- Hf2Pd2Au in Cmcm, (110) surface, 9.3 Å film: optB88-vdW D(E) averaged from about 0.2 eV below to about 0.2 eV above E$_{F}$ 0.707 states/eV per atom
- RuPt$_{2}$Ni$_{2}$Al$_{5}$ in P4mm, (1 1 0) face, slab thickness = 4.2 Å: r2SCAN D(E) averaged from about 0.2 eV below to about 0.2 eV above E$_{F}$ 0.523 states/eV per atom
- BaMgGa$_{3}$ in I-4m2: AM05 D(E) averaged from about 0.2 eV below to about 0.2 eV above E$_{F}$ 0.354 states/eV per atom
- WV2S2Se4 in Cm, on the lattice of WMo2S2Se4: PBEsol D(E) averaged from about 0.2 eV below to about 0.2 eV above E$_{F}$ 0.455 states/eV per atom, DOS spin polarization near E$_{F}$ 5.01 %, largest single-site spin moment (m$_{max}$) 0.933 μ_B
- BaSrCuAg in F-43m, fixed BaSrPdAg cell: MS2 D(E) averaged from about 0.2 eV below to about 0.2 eV above E$_{F}$ 0.754 states/eV per atom, avg. Fermi velocity v$_{F}$ 4.835 10⁵ m/s
- WMo$_{2}$Te$_{6}$ in C2/m, ε$_{biax}$ = +2.4% in the (001) plane, all other strains zero: rVV10 (remark: doubtful: the average over energy may be far from the value at the Fermi level itself, and can even change the other way) D(E) averaged from about 0.2 eV below to about 0.2 eV above E$_{F}$ 0.623 states/eV per atom
- Hf$_{2}$Zr$_{2}$O in P4/mmm: BEEF-vdW D(E) averaged from about 0.2 eV below to about 0.2 eV above E$_{F}$ 0.724 states/eV per atom
- InAlO$_{3}$ in Pm-3m: PBEsol D(E) averaged from about 0.2 eV below to about 0.2 eV above E$_{F}$ 0.284 states/eV per atom, G$_{Hill}$ 88.76 GPa, polycrystalline Young's modulus (Hill) 231.1 GPa, C11 294.6 GPa, C12 144.5 GPa, C44 99.30 GPa